Simulation summary

RbIrAs (P4/nmm) was studied in isotropic Eliashberg theory in PBEsol, where its isotropic Migdal–Eliashberg critical temperature equals 0.0 K.
Within isotropic Eliashberg theory in PBEsol, LiCu2Si (Fm-3m) is found to have an isotropic Migdal–Eliashberg critical temperature of 0.0 K.
hexagonal ZrRuAs was studied in isotropic Eliashberg theory in PBEsol, where its isotropic Migdal–Eliashberg critical temperature equals 14.5 K. Measurements on ZrRuAs (P-62m) find a superconducting temperature of 8 K (Fe2P type).
La<sub>4</sub>Yb (R-3m) was studied in isotropic Eliashberg theory in PBEsol, where its isotropic Migdal–Eliashberg critical temperature equals 10.3 K.
alpha-ditantalum carbide was studied in isotropic Eliashberg theory in PBEsol, where its isotropic Migdal–Eliashberg critical temperature equals 0.0 K. In the lab, it shows a superconducting temperature of 3.26 K.
LiCoNbSe<sub>4</sub> (P3m1) was studied in isotropic Eliashberg theory in PBEsol, where its isotropic Migdal–Eliashberg critical temperature equals 6.0 K.
LiGe (P4/mmm) was studied in isotropic Eliashberg theory in PBEsol, where its isotropic Migdal–Eliashberg critical temperature equals 3.8 K.
La4Th (I4/mmm) was studied in isotropic Eliashberg theory in PBEsol, where its isotropic Migdal–Eliashberg critical temperature equals 9.8 K.
Within isotropic Eliashberg theory in r²SCAN, Cs2AgGeBr4Cl2 (I4/mmm) is found to have an isotropic Migdal–Eliashberg critical temperature of 7.1 K.
Within isotropic Eliashberg theory in PBEsol, CaLaMg<sub>2</sub> (Fm-3m) is found to have an isotropic Migdal–Eliashberg critical temperature of 0.3 K.
Within isotropic Eliashberg theory in PBEsol, PdBiSb (P2<sub>1</sub>3) is found to have an isotropic Migdal–Eliashberg critical temperature of 0.1 K.
Within isotropic Eliashberg theory in PBEsol, PtCuBe<sub>4</sub> (R3m) is found to have an isotropic Migdal–Eliashberg critical temperature of 4.7 K.
SrIrP (P2<sub>1</sub>3) was studied in isotropic Eliashberg theory in PBEsol, where its isotropic Migdal–Eliashberg critical temperature equals 0.0 K.
La5AcIn2 (P4/mmm) was studied in isotropic Eliashberg theory in PBEsol, where its isotropic Migdal–Eliashberg critical temperature equals 9.5 K.
Within isotropic Eliashberg theory in PBEsol, ThSnH (Cmcm) is found to have an isotropic Migdal–Eliashberg critical temperature of 2.3 K.
Within isotropic Eliashberg theory in PBEsol, YPt<sub>5</sub>P (P4/mmm) is found to have an isotropic Migdal–Eliashberg critical temperature of 0.0 K.